Computed values

[GGA-PBE] SiGe [P63/mmc]: volume of the conventional unit cell (4 atoms) = 73.46 Å³
[r²SCAN] Ta2O3(TeO3)2 [P2_1/c, #14]: volume of the conventional unit cell (Z = 4) = 776.9 Å³
[r²SCAN] Cs2Au2ZnAs2 [C2/m, #12]: volume of the conventional unit cell (14 atoms) = 531.0 Å³
[SevenNet-l3i5 (machine-learned potential)] Sr2TiSnO6 [P4/mbm]: volume of the conventional unit cell = 259.4 Å³, number of atoms in the cell = 20
[r²SCAN] HfZrAl2C2N2 [R-3m, #166]: volume of the conventional unit cell (hexagonal axes) = 292.1 Å³, number of atoms in the cell = 24
[HSE] Ir4In3Pb3 [P2/m, #10]: volume of the conventional unit cell = 204.8 Å³, number of atoms in the cell = 10
[SevenNet-0 (machine-learned potential)] NbW2CoAl2 [Pmma, #51] (remark: doubtful: it relaxed to a cell whose proportions differ from the given one's by over 8%): volume of the conventional unit cell = 180.6 Å³, number of atoms in the cell = 12
[r²SCAN] Fe7Al12 [P-1, #2]: volume of the conventional unit cell = 257.4 Å³, number of atoms in the cell = 19
[r2SCAN+U] Ba3LaPu2O9 [P3m1, #156]: volume of the conventional unit cell (Z = 1) = 266.6 Å³
[r²SCAN] Li3BiS3 [R-3, #148]: volume of the conventional unit cell (hexagonal axes, Z = 6) = 858.1 Å³
[GGA-PBE] CsTmCdTe3 [Cmcm, #63]: volume of the conventional unit cell = 926.4 Å³, number of formula units Z = 4, volume per atom = 38.60 Å³
[r2SCANh] CdZn11Mo12O48 [C2]: volume of the conventional unit cell = 1580 Å³, number of atoms in the cell = 144
[PBE+U] V3InO7 [P21/m]: volume of the conventional unit cell = 270.4 Å³, number of formula units Z = 2, volume per atom = 12.29 Å³
[HSE] CaFeSb2O6 [R3, #146] (remark: doubtful: the cell isn't fully relaxed): volume of the conventional unit cell (hexagonal axes) = 415.0 Å³, number of atoms in the cell = 30
[GGA-PBEsol] Ta4ZrVN6 [P-6, #174]: volume of the conventional unit cell (12 atoms) = 133.1 Å³
[PBE+D3(BJ)] germanium(IV) sulfide [P4_2/nmc, #137]: volume of the conventional unit cell = 131.8 Å³, number of formula units Z = 2, volume per atom = 21.96 Å³
[r2SCAN+rVV10] TlAg2GaTe4 [I-4]: volume of the conventional unit cell = 517.0 Å³, number of atoms in the cell = 16
[MACE-MPA-0 (machine-learned potential)] BaSrRu2O6 [Imm2, #44]: volume of the conventional unit cell (20 atoms) = 260.2 Å³
[r²SCAN] Cu2AuGe [Cmmm, #65]: volume of the conventional unit cell (160 atoms) = 2510 Å³
[r²SCAN] WMoB6 [R3m, #160]: volume of the conventional unit cell (hexagonal axes) = 219.4 Å³, number of atoms in the cell = 24
[r2SCAN+rVV10] C9H11NO5 [P2_1, #4]: volume of the conventional unit cell = 438.9 Å³, number of atoms in the cell = 52
[PET-OMat-S (machine-learned potential)] NbMoWTiO8 [Pm, #6] (remark: doubtful: it relaxed to a cell whose proportions differ from the given one's by over 8%): volume of the conventional unit cell (12 atoms) = 144.6 Å³, volume per atom = 12.05 Å³
[GGA-PBE] 4H-zinc sulphide: volume of the conventional unit cell (8 atoms) = 161.1 Å³, volume per atom = 20.13 Å³
[r²SCAN] ZrCuGe [Pnma, #62]: volume of the conventional unit cell = 193.3 Å³, number of atoms in the cell = 12, volume per atom = 16.11 Å³